Simulation summary

Crystal & Symmetry & Theory & Result \\
\hline
alpha-quartz GeO2 & P3221 & MACE-MPA-0 (machine-learned potential) & volume of the unit cell 129.3 Å³; number of formula units Z 3; volume per atom 14.36 Å³ \\
NaCaMnO4 & Pnma & r2SCAN+U & volume of the unit cell (28 atoms) 392.8 Å³ \\
AlCu₂Ni & F-43m & DFT-PBE & volume of the unit cell (16 atoms) 193.7 Å³ \\
SiTe₂ & P6₃/mmc & r2SCAN+rVV10 & cell volume V (6 atoms) 157.0 Å³; volume per atom 26.16 Å³ \\
AlBe₂CuMg₄Te₂₀Zn₁₂ & I-4 & DFT (r2SCAN) & unit-cell volume (Z = 2) 2308 Å³ \\
Co₄FeZr & F-43m & SevenNet-0 (machine-learned potential) & unit-cell volume 306.2 Å³; number of formula units Z 4; volume per atom 12.76 Å³ \\
Cd₂Hg₃STe₄ & Cm & N12 & cell volume V 659.8 Å³; number of atoms in the cell 20 \\
Si₃Sn & P-3m1 & GFN1-xTB (tight binding) & cell volume V 193.0 Å³; number of formula units Z 2 \\
wurtzite CdTe & P6₃mc & sX-LDA & unit cell volume (Z = 2) 135.7 Å³ \\
CdCsNaTe₂ & I-4m2 & DFT (r2SCAN) & unit cell volume (10 atoms) 368.3 Å³ \\
Cl₄MgZn & C2/m & PBE+D3(BJ) & cell volume 261.5 Å³; number of formula units Z 2 \\
As₂O₆Te & Cmce & MACE-MPA-0+D3(BJ) (machine-learned potential) & unit-cell volume 510.5 Å³; number of atoms in the cell 36; volume per atom 14.18 Å³ \\
GeO₈Si₂Zr & Imm2 & DFT-PBEsol & cell volume 227.3 Å³; number of atoms in the cell 24 \\
Br₆CaCr & R-3 & DFT (r2SCAN) & cell volume (hexagonal axes, 24 atoms) 690.8 Å³ \\
spinel Cr₂O₄Zn & - & DFT-PBE & unit cell volume (Z = 8) 588.6 Å³ \\
BNbPt & Pnma & DFT (r2SCAN) & cell volume 154.0 Å³; number of atoms in the cell 12 \\
Gd₂O₃ & R-3c & DFT (r2SCAN) & volume of the unit cell (hexagonal axes) 459.0 Å³; number of formula units Z 6 \\
CdO₂Sn & P4mm & rVV10 & cell volume V 71.73 Å³; number of formula units Z 1 \\
BeHg3S2Se2 & R3m & PET-OMAD-S (machine-learned potential) & volume of the conventional unit cell (hexagonal axes, 24 atoms) 574.3 Å³ \\
BaAu2Sb2 & P21/m & HSE03+SOC & unit-cell volume (10 atoms) 264.9 Å³ \\
Cl₉Cs₃InMn₂ & P-3m1 & r2SCAN+U+rVV10 & volume of the conventional unit cell (Z = 1) 416.8 Å³ \\
CSiTa₃ & Cmcm & SOGGA11 & unit cell volume 293.0 Å³; number of atoms in the cell 20; volume per atom 14.65 Å³ \\
Li₄Nb₃O₁₂Ta & R3 & r2SCAN+rVV10 & unit cell volume (hexagonal axes) 626.4 Å³; number of formula units Z 3; volume per atom 10.44 Å³ \\
CaClI & P3m1 & rev-vdW-DF2 & unit cell volume 99.93 Å³; number of formula units Z 1 \\